Simulation summary

1. BaGe2PdRu (I-4m2): MACE-MPA-0 (machine-learned potential) isotropic shear modulus μ (Hill approximation) 30.30 GPa, Hill-averaged Young's modulus 78.72 GPa, elastic stiffness constant C11 112.1 GPa, elastic stiffness constant C12 53.39 GPa, elastic stiffness constant C13 52.78 GPa, elastic stiffness constant C33 68.06 GPa
2. SrCaIr2N2 (P-4m2): r2SCAN ratio of absorption cross-section to particle volume for a small sphere suspended in water at wavelengths of 400 to 700 nm 25 μm²/μm³, ratio of absorption cross-section to particle volume for a small sphere suspended in water at wavelengths of 700 to 1350 nm 5.5 μm²/μm³
3. B2Ni3V2 (Cmmm): r2SCAN interband ε2 at 3 eV 19, interband ε2 at 5 eV 8.0
4. KBa2O (Cmme): r2SCAN+rVV10 number of 3p electrons per potassium atom in filled states 6.0, DOS-weighted average of E − EF over occupied K 3p states -16.05 eV, number of 5p electrons per barium atom in filled states 5.9, DOS-weighted average of E − EF over occupied Ba 5p states -14.27 eV, number of 2p electrons per oxygen atom in filled states 5.3, DOS-weighted average of E − EF over occupied O 2p states -3.98 eV
5. KC6OF5·2H2O (C2/c): r2SCAN+rVV10 me* (DOS) 0.74 m_e, NC (300 K) 1.6e+19 cm^-3, energy difference between the first and second conduction bands 1.12 eV, mh* 4.3 m_e, hole DOS mass mdh 5.5 m_e, hole effective density of states (Nv) at 300 K 3.3e+20 cm^-3
6. ordered PdIn0.75Al0.25 (R3): r2SCAN intensity reflection coefficient at 450 nm 52 %, intensity reflection coefficient at 550 nm 58 %, intensity reflection coefficient at 633 nm 60 %, intensity reflection coefficient at 650 nm 59 %
7. BeCN2 (I-42d): r2SCAN powder d_eff 0.18 pm/V, largest second-harmonic generation d coefficient for all-parallel polarisations 0.25 pm/V, nonlinear optical Miller delta δM 0.011 pm/V
8. CuPd2Zn (Fm-3m): r2SCAN cell volume per atom 14 A^3/atom
9. Ca2ZrMnO6 (Fm-3m), on the lattice of Sr2ZrMnO6: HSE06+BSE binding energy of the first direct exciton 1.046 eV
10. Fe (110) (Im-3m)/Mg (10-10) (P63/mmc) junction, coincidence cell 4: r2SCAN+rVV10 work of separation per unit area 2.51 J/m^2, minimum distance across the interface d_min 2.62 Å, contact potential difference Φ(Fe) − Φ(Mg) 1.34 eV
11. double perovskite NdO6Sr2Ta, V(Nd): HSE06 (remark: 4f levels left out) (+3/+2) charge transition level below the CBM 4.12 eV
12. TlCdCrCl6 (P312), (11-20) surface, 9.7 Å film: r2SCAN+rVV10 surface electron affinity (EA) 5.5 eV